At the r²SCAN level, Al4CeSc3 (R-3m, rhombohedral) shows a unit cell volume (hexagonal axes) of 498.7 Å³ and a number of atoms in the cell of 24.

At the N12 level, Al3Hf2Ru (R-3m, rhombohedral) shows a volume of the conventional unit cell (hexagonal axes) of 296.7 Å³, a number of formula units Z of 3 and a volume per atom of 16.48 Å³.

According to r²SCAN, Li8O6Ti (R-3, rhombohedral) has a cell volume (hexagonal axes) of 367.6 Å³ and a number of atoms in the cell of 45.

At the r²SCAN level, In3Ir4Sn3 (P2/m, monoclinic) shows a unit-cell volume (10 atoms) of 194.7 Å³ and a volume per atom of 19.47 Å³.

At the r²SCAN level, C7Hf4NbTa2 (C2/m, monoclinic) shows a unit cell volume (Z = 2) of 331.2 Å³.

At the PBE+U level, Co2O5V (Cmc2_1, orthorhombic) shows a cell volume of 369.6 Å³, a number of atoms in the cell of 32 and a volume per atom of 11.55 Å³.

At the PET-OMat-S (machine-learned potential) level, C2N3Ti3V2 (R3m, rhombohedral) shows a cell volume V (hexagonal axes, 30 atoms) of 283.5 Å³ and a volume per atom of 9.450 Å³.

At the r²SCAN level, CeTh7 (Fm-3m, cubic) shows a unit-cell volume (Z = 4) of 1014 Å³.

At the r²SCAN level, PdZr2S4 (Cm) shows a unit cell volume (14 atoms) of 297.5 Å³ and a volume per atom of 21.25 Å³.

At the HSE06 level, Cs3Li3P2 (R-3m, rhombohedral) shows a volume of the unit cell (hexagonal axes) of 770.2 Å³ and a number of formula units Z of 3.

According to r²SCAN, LaHgSbS (R-3m) has a unit cell volume (hexagonal axes) of 700.6 Å³ and a number of formula units Z of 6.

At the HSE06 level, AsNO (Cc) shows a unit cell volume (Z = 4) of 182.6 Å³ and a volume per atom of 15.22 Å³.

At the GGA-PBEsol level, Bi4IO4P (C2/m, monoclinic) shows a cell volume of 385.2 Å³, a number of formula units Z of 2 and a volume per atom of 19.26 Å³.

According to r²SCAN, CoN4VW (P4_122, tetragonal) has a unit-cell volume (Z = 4) of 287.0 Å³.

According to GGA-PBEsol, CaIn4Ni (Cmcm, orthorhombic) has a cell volume (Z = 4) of 524.1 Å³.

According to EAM (force field), Co3Ni2Pd (P4/mmm, tetragonal) has a cell volume of 70.56 Å³ and a number of formula units Z of 1.